Ba₂Ta₂O₇ [#63]; r2SCAN; optical permittivity ε_opt: 4.32; frequency of the lowest-lying optic mode at the zone centre: 20 cm⁻¹; highest phonon frequency at Γ with the non-analytical term correction: 869 cm⁻¹; average polar-mode frequency ⟨ω⟩: 24 cm⁻¹
cubic double perovskite strontium zinc tungstate; HSE06; optical permittivity ε_opt: 4.12; optical refractive index: 2.03; double refraction: 0.000; reflectance R (hν < E_g): 0.116; electronic polarizability: 15.3 Å³ per formula unit
CdZnS₂ [#156]; HSE06; optical permittivity ε_opt: 5.14; optical refractive index: 2.27; double refraction: 0.048; reflectance R (hν < E_g): 0.150; electronic polarizability: 12.4 Å³ per formula unit
beta-cadmium uranate; HSE06; optical permittivity ε_opt: 4.37; optical refractive index: 2.09; double refraction: 0.379; reflectance R (hν < E_g): 0.124; electronic polarizability: 10.8 Å³ per formula unit
Gd2W2O9 [P-1]; HSE06; optical permittivity ε_opt: 4.32; optical refractive index: 2.08; double refraction: 0.180; reflectance R (hν < E_g): 0.123; electronic polarizability: 20.5 Å³ per formula unit
Sr₅(AsO₄)₃Cl [#176]; r2SCAN; optical permittivity ε_opt: 2.98; ε_ionic: 7.16; optical refractive index: 1.73; double refraction: 0.001; reflectance R (hν < E_g): 0.071; electronic polarizability: 31.2 Å³ per formula unit
Na₂BaPbO₄ [#121]; HSE06; optical permittivity ε_opt: 3.49; optical refractive index: 1.87; double refraction: 0.008; reflectance R (hν < E_g): 0.091; electronic polarizability: 14.3 Å³ per formula unit
NdSF [P4/nmm]; HSE06; optical permittivity ε_opt: 5.11; optical refractive index: 2.26; double refraction: 0.261; reflectance R (hν < E_g): 0.149; electronic polarizability: 7.45 Å³ per formula unit [measured: refractive index = 2.04 (at 589 nm, middle principal value)]
MgAlO(AsO₄) [#15]; HSE06; optical permittivity ε_opt: 2.90; optical refractive index: 1.70; double refraction: 0.048; reflectance R (hν < E_g): 0.067; electronic polarizability: 8.29 Å³ per formula unit
Ba3Ti2O7 [Fmm2]; r2SCAN; optical permittivity ε_opt: 4.87; ε_ionic: 30.8; optical refractive index: 2.21; double refraction: 0.045; reflectance R (hν < E_g): 0.142; electronic polarizability: 23.3 Å³ per formula unit
Ca₂SnGeN₄ [#31]; HSE06; optical permittivity ε_opt: 5.09; optical refractive index: 2.26; double refraction: 0.210; reflectance R (hν < E_g): 0.149; electronic polarizability: 16.7 Å³ per formula unit
Ba₅HfN₄F₂ [#38]; HSE06; optical permittivity ε_opt: 4.88; optical refractive index: 2.21; double refraction: 0.070; reflectance R (hν < E_g): 0.142; electronic polarizability: 35.5 Å³ per formula unit
double perovskite strontium aluminum tantalate [#225]; r2SCAN0; optical permittivity ε_opt: 3.69; frequency of the lowest-lying optic mode at the zone centre: 65 cm⁻¹; highest phonon frequency at Γ with the non-analytical term correction: 901 cm⁻¹
SrRh₂O₆ [#162]; HSE06; optical permittivity ε_opt: 13.0; optical refractive index: 3.60; double refraction: 2.042; reflectance R (hν < E_g): 0.320; electronic polarizability: 23.7 Å³ per formula unit
AgInZrS₄ [#74]; r2SCAN; optical permittivity ε_opt: 8.27; ε_ionic: 18.0; optical refractive index: 2.88; double refraction: 0.160; reflectance R (hν < E_g): 0.234; electronic polarizability: 26.9 Å³ per formula unit
Cu(O2)F3 [P2/m]; HSE06; optical permittivity ε_opt: 5.34; optical refractive index: 2.31; double refraction: 0.686; reflectance R (hν < E_g): 0.157; electronic polarizability: 10.2 Å³ per formula unit